At the PBE level, β-TaNO shows a volume of the conventional unit cell (12 atoms) of 130.0 Å³ and a volume per atom of 10.83 Å³.
At the r²SCAN level, Cu4BrCl3 (space group P-43m) shows a cell volume V of 160.2 Å³ and a number of formula units Z of 1.
According to MACE-MPA-0 (machine-learned potential), Lu2Cu2S2TeSe (space group Cm, No. 8) has a conventional cell volume of 364.3 Å³ and a number of formula units Z of 2.
According to HSE06, Ti3Ir (space group Immm, No. 71) has a cell volume of 123.8 Å³, a number of formula units Z of 2 and a volume per atom of 15.47 Å³.
According to r²SCAN, YVS4 (space group I41/a, No. 88) has a unit-cell volume (24 atoms) of 522.5 Å³ and a volume per atom of 21.77 Å³.
At the MACE-MPA-0 (machine-learned potential) level, Mg6CdIn (space group P4/mmm, No. 123) shows a unit cell volume of 179.4 Å³ and a number of formula units Z of 1.
At the r²SCAN level, Na2TeO4 (space group I4/mmm) shows a unit cell volume of 179.9 Å³ and a number of formula units Z of 2.
According to PBE, SnGe2N4 (space group I-42d) has a unit cell volume of 362.9 Å³ and a number of atoms in the cell of 28.
According to MACE-MPA-0 (machine-learned potential), Ta3TiVC5 (space group I4mm, No. 107) has a unit cell volume of 212.3 Å³, a number of atoms in the cell of 20 and a volume per atom of 10.62 Å³.
According to r²SCAN, Tb4Fe29Si5 (space group C2/m, No. 12) has a conventional cell volume of 1025 Å³, a number of atoms in the cell of 76 and a volume per atom of 13.49 Å³.
At the PBEsol level, MgZn3S4 (space group C2) shows a conventional cell volume of 556.5 Å³, a number of formula units Z of 4 and a volume per atom of 17.39 Å³.
At the TM level, TiCrRu5Ir (space group Amm2, No. 38) shows a volume of the conventional unit cell (Z = 2) of 217.7 Å³ and a volume per atom of 13.60 Å³.
According to r²SCAN, lanthanum magnesium titanate (space group R-3, No. 148) has a cell volume (hexagonal axes, 30 atoms) of 364.2 Å³.
At the r²SCAN+SOC level, Li2RaSiSe4 (space group I-42m, No. 121) shows a cell volume V (Z = 2) of 420.6 Å³.
According to r²SCAN, Mo2GaC MAX phase has a unit-cell volume of 105.9 Å³, a number of formula units Z of 2 and a volume per atom of 13.24 Å³.
According to r²SCAN, ThCr2Si2-type BaRu2As2 has a conventional cell volume (10 atoms) of 215.0 Å³.
According to r²SCAN+rVV10, chalcopyrite zinc tin arsenide has a cell volume V of 399.5 Å³, a number of formula units Z of 4 and a volume per atom of 24.97 Å³.
At the LDA level, NpB2C (space group R-3m) shows a conventional cell volume (hexagonal axes, Z = 9) of 374.9 Å³.
At the PET-OMAD-S+D3(BJ) (machine-learned potential) level, scheelite-type NaO4I (space group I41/a) shows a volume of the unit cell of 330.5 Å³ and a number of atoms in the cell of 24.
According to PET-OMat-S (machine-learned potential), Ni2AuSn (space group P4/mmm, No. 123) has a volume of the unit cell (4 atoms) of 59.37 Å³ and a volume per atom of 14.84 Å³.
According to PBE, cadmium selenide (space group Fm-3m, No. 225) has a unit cell volume (8 atoms) of 191.0 Å³.
According to r²SCAN+D4, As2TeSe2 (space group C2, No. 5) has a conventional cell volume (Z = 2) of 302.8 Å³.
At the r²SCAN level, GdMg5Rh4 (space group P4/m, No. 83) shows a cell volume of 168.9 Å³, a number of formula units Z of 1 and a volume per atom of 16.89 Å³.
According to r²SCAN, MnFe4IrGa2 (space group Pmm2) has a unit cell volume (8 atoms) of 103.6 Å³.